We ran r²SCAN+rVV10 with HSE06 band edges on cubic CoSi2 (110) deposited on orthorhombic BaTiO3 (100) (remark: this method failed a lab check: a barrier's change between two metals on one substrate) and found that its electron barrier is 0.34 eV and its hole barrier is 3.17 eV.

We ran r²SCAN+rVV10 with HSE06 band edges on cubic PtAl (110) deposited on orthorhombic SrZrO3 (001) (remark: this method failed a lab check: a barrier's change between two metals on one substrate) and found that its electron barrier is 0.92 eV and its hole barrier is 4.39 eV.

When a PtSn2/AlN (000-1) Schottky contact is calculated with r²SCAN with HSE06 band edges (remark: this method failed its lab check), the electron barrier is 3.07 eV and the hole barrier is 2.54 eV.

We ran r²SCAN with HSE06 band edges on a Pt/InGaAs2 (110) Schottky contact (remark: this method failed a lab check: a barrier's change between two contacts on one III–V crystal; this method failed a lab check: a barrier's change between two nitrides or other such compounds on Si or Ge) and found that its electron barrier is 0.10 eV and its hole barrier is 0.42 eV.